Formula  Symmetry  experimental value  Method  Result
tetragonal MgZrTi2N (magnesium zirconium titanium nitride)  P4/mmm  -  r²SCAN  hull distance 113 meV atom⁻¹; cohesive energy 5.08 eV/atom; density of states at the Fermi level 0.66 per eV per atom; bare Sommerfeld coefficient 7.80 mJ/(mol K²); mass density 4.71 g cm⁻³
hexagonal Sc3PdAl3Ge2 (scandium palladium aluminum germanide)  P-62m  -  r²SCAN  hull distance 0.0 meV atom⁻¹; cohesive energy 4.70 eV/atom; density of states at the Fermi level 0.42 per eV per atom; bare Sommerfeld coefficient 9.00 mJ/(mol K²); mass density 4.94 g cm⁻³
Zr5Te  C2/m  -  r²SCAN  hull distance 132 meV atom⁻¹; cohesive energy 5.37 eV/atom; density of states at the Fermi level 0.93 per eV per atom; bare Sommerfeld coefficient 13.20 mJ/(mol K²); mass density 7.06 g cm⁻³; E_form (SOC) -0.250 eV/atom
monoclinic Sc2Zr3Ge4 (scandium zirconium germanide)  P21/c  -  r²SCAN  hull distance 24 meV atom⁻¹; cohesive energy 5.42 eV/atom; density of states at the Fermi level 0.59 per eV per atom; bare Sommerfeld coefficient 12.51 mJ/(mol K²); mass density 6.13 g cm⁻³
hexagonal Zr-Pd-Al compound Zr6PdAl2  P-62m  -  r²SCAN  hull distance 22 meV atom⁻¹; cohesive energy 5.46 eV/atom; density of states at the Fermi level 0.99 per eV per atom; bare Sommerfeld coefficient 20.97 mJ/(mol K²); mass density 6.24 g cm⁻³
monoclinic SrV2SbO8  C2/m  -  r2SCAN+U  hull distance 86 meV atom⁻¹; density of states at the Fermi level 0.22 per eV per atom; bare Sommerfeld coefficient 6.2 mJ/(mol K²); mass density 4.06 g cm⁻³; E_form (SOC) -2.360 eV/atom
Ca2Pd4AuGa3  P-4m2  -  r²SCAN  hull distance 94 meV atom⁻¹; cohesive energy 3.96 eV/atom; density of states at the Fermi level 0.36 per eV per atom; bare Sommerfeld coefficient 8.6 mJ/(mol K²); mass density 8.00 g cm⁻³; E_form (SOC) -0.713 eV/atom
trigonal Zr-Rh-Cu compound Zr2Rh3Cu  P-3m1  -  r²SCAN  hull distance 0.0 meV atom⁻¹; cohesive energy 6.01 eV/atom; density of states at the Fermi level 0.32 per eV per atom; bare Sommerfeld coefficient 4.44 mJ/(mol K²); mass density 9.68 g cm⁻³
FeGeOTe  P4/nmm  -  r²SCAN  hull distance 217 meV atom⁻¹; cohesive energy 3.96 eV/atom; density of states at the Fermi level 0.25 per eV per atom; bare Sommerfeld coefficient 2.32 mJ/(mol K²); mass density 6.18 g cm⁻³; E_form (SOC) -0.537 eV/atom
orthorhombic La-Ru-In compound La5RuIn2  Pbam  -  r²SCAN  hull distance 22 meV atom⁻¹; cohesive energy 4.33 eV/atom; density of states at the Fermi level 0.91 per eV per atom; bare Sommerfeld coefficient 17.20 mJ/(mol K²); mass density 6.64 g cm⁻³
LaSc2Ag2In2  R-3m  -  r²SCAN  hull distance 79 meV atom⁻¹; cohesive energy 3.62 eV/atom; density of states at the Fermi level 0.63 per eV per atom; bare Sommerfeld coefficient 10.50 mJ/(mol K²); mass density 6.59 g cm⁻³
tetragonal Fe-Pt-Zn compound FePt6Zn  P4/mmm  -  r²SCAN  hull distance 0.0 meV atom⁻¹; cohesive energy 5.37 eV/atom; density of states at the Fermi level 0.77 per eV per atom; bare Sommerfeld coefficient 14.56 mJ/(mol K²); mass density 18.23 g cm⁻³; E_form (SOC) -0.321 eV/atom
YCoC  P4/mmm  YCoC (P42/mmc): Sommerfeld coefficient = 14.01 mJ/(mol K²)  r²SCAN  hull distance 67 meV atom⁻¹; cohesive energy 5.79 eV/atom; density of states at the Fermi level 0.34 per eV per atom; bare Sommerfeld coefficient 2.43 mJ/(mol K²); mass density 5.77 g cm⁻³
SrAg3Bi2  C2/m  -  r2SCAN+rVV10  hull distance 74 meV atom⁻¹; cohesive energy 3.05 eV/atom; density of states at the Fermi level 0.26 per eV per atom; bare Sommerfeld coefficient 3.72 mJ/(mol K²); mass density 9.14 g cm⁻³; E_form (SOC) -0.272 eV/atom
tetragonal Sr-In-Ga compound SrIn2Ga  P4/nmm  -  r²SCAN  hull distance 113 meV atom⁻¹; cohesive energy 2.75 eV/atom; density of states at the Fermi level 0.38 per eV per atom; bare Sommerfeld coefficient 3.52 mJ/(mol K²); mass density 5.82 g cm⁻³
hexagonal Fe6Ge2P  P-62m  -  r²SCAN  hull distance 48 meV atom⁻¹; cohesive energy 4.46 eV/atom; density of states at the Fermi level 0.50 per eV per atom; bare Sommerfeld coefficient 10.71 mJ/(mol K²); mass density 7.88 g cm⁻³